First-principles data

formula & symmetry & system & theory & remark & result \\
\hline
orthorhombic KCoNp₂S₄ & Cmcm, #63 & - & HSE06 & - & calculated smallest direct gap 1.21 eV \\
orthorhombic TiV₂Sb & Ama2, #40 & in the TiNb₂Sb lattice & r2SCAN & - & DOS near EF (about ±0.2 eV) 1.372 states/eV per atom \\
orthorhombic SrV₃O₇ & Pnma, #62 & - & HSE06 & - & size of the largest magnetic moment inside any vanadium atomic sphere 0.71 Bohr magnetons \\
orthorhombic SrLaCu₄ & Pmmm, #47 & - & r2SCAN & - & σ_abs/V for a small spherical nanoparticle in water at λ = 400–700 nm 25 μm²/μm³; σ_abs/V for a small spherical nanoparticle in water at λ = 700–1350 nm 5.4 μm²/μm³ \\
monoclinic Mg₂V₂O₇ (magnesium pyrovanadate) & C2/m, #12 & - & r2SCAN & - & calculated energy band gap 2.86 eV \\
monoclinic Ca₄SiN₄ & P2₁/c, #14 & substitutional sulfur on the nitrogen site, on the 4e position, fractional coordinates 0.4, 0.53, 0.6 & r2SCAN with HSE06 band edges & further charges may be stable & (0/+) CTL above the VBM 2.43 eV; donor ionization energy (0/+) 0.03 eV \\
triclinic C₁₆H₄F₁₀N₄ & P-1, #2 & under 1 GPa & r2SCAN+rVV10 & - & effective mass of electrons 2.62 m_0 \\
YTeBr & P4/nmm & - & HSEsol & - & calculated energy band gap 1.31 eV \\
triclinic La₂FeGeO₆ & P-1, #2 & - & HSE06 & - & calculated energy band gap 3.57 eV \\
orthorhombic RbYAuTe₃ & Cmcm, #63 & - & r2SCAN+rVV10 & - & total DOS at the Fermi energy calculated with SOC 0.40 per eV per atom \\
orthorhombic Gd₂USe₅ & Pnma, #62 & - & r2SCAN & - & avg. Bader vol. (Gd) 17.7 Å3; avg. Bader vol. (U) 19.9 Å3; avg. Bader vol. (Se) 29.1 Å3 \\
tetragonal Sc₄FeCo & I422, #97 & - & PET-OMat-S (machine-learned potential) & - & bulk modulus 80 GPa \\
3R-silver indium oxide & - & p-type transport & HSE06 + spin-orbit coupling & - & 600 K Seebeck coefficient when doped to 1e+18 carriers per cubic centimeter 792 μV K⁻¹; 600 K Seebeck coefficient when doped to 1e+19 carriers per cubic centimeter 594 μV K⁻¹; 600 K Seebeck coefficient when doped to 1e+20 carriers per cubic centimeter 395 μV K⁻¹; 600 K Seebeck coefficient when doped to 1e+21 carriers per cubic centimeter 197 μV K⁻¹ \\
orthorhombic HfTi₃N₂ & Amm2, #38 & - & r2SCAN & - & mass density 7.42 g/cm³; formation energy ΔEcp relative to the most competing phases 29 meV/atom; cohesive energy 6.41 eV/atom; N(EF) 0.45 per eV per atom \\
rhombohedral Al₅NAs₂Bi₂ & R3m, #160 & - & r2SCAN & - & V/N 23.6 Å3/atom \\
orthorhombic TiWMn & Cmcm, #63 & - & r2SCAN & - & formation energy from the elements -0.04 eV/atom \\